Computed values

crystal; space group; functional; remark; result
BeAu2SiS4; I222; r2SCAN meta-GGA; -; magnetic moment per formula unit 0.00 μB
Mn3Co2PtCu2; Fmm2; HSE06 hybrid DFT; -; magnetic moment 0.00 μB/formula unit
CaZnOS; P63mc; DFT (PBE); -; total magnetic moment per formula unit 0.00 μ_B
lead lanthanum bismuth oxide PbLaBiO4; I4mm; r2SCAN meta-GGA; -; total spin moment 0.00 μB/formula unit
titanium iridium oxide Ti15IrO32; C2; r2SCAN+U; the magnetic order is undecided; magnetic moment 1.00 μB/formula unit
yttrium vanadium oxide Y7V8O24; P1; r2SCAN meta-GGA; -; net moment per formula unit 0.00 μB
BeAl2SiO6; P-1; r2SCAN meta-GGA; -; magnetic moment 0.00 μB per formula unit
potassium sodium yttrium bromide KNa2YBr6; R3; r2SCAN+rVV10; -; magnetic moment per formula unit 0.00 μB
YbOBr; P4/nmm; r2SCAN+rVV10; -; total magnetic moment 1.00 μB/formula unit
PdSn4; Ccce; r2SCAN+rVV10; -; net magnetic moment 0.00 μB/formula unit
intermetallic VPd2Pt; P4/mmm; r2SCAN+SOC; other calculations of this phase find no net moment; total magnetic moment per formula unit 1.38 μ_B
scandium tantalum vanadium oxide Sc6TaVO2; Fm-3m; HSE06 hybrid DFT; another spin order may be lower; magnetic moment 2.51 μB/formula unit
Na2Mn(NH2)4; P21/c; r2SCAN meta-GGA; -; magnetic moment 0.00 μB/formula unit
indium manganese oxide In2Mn4O9; C2/m; r2SCAN meta-GGA; another spin order may be lower; net moment 15.0 μB/formula unit
LiB32P32; P-43m; r2SCAN+rVV10; -; total magnetic moment per formula unit 0.00 μB
Hf3VS2Se6; P3m1; r2SCAN+D3(BJ); another spin order may be lower; magnetic moment per formula unit 1.05 μB